Calculated properties

[DFT (PBEsol)] fluorite calcium difluoride, (110) in-plane biaxial strain of -1.5%: me* = 0.55 m₀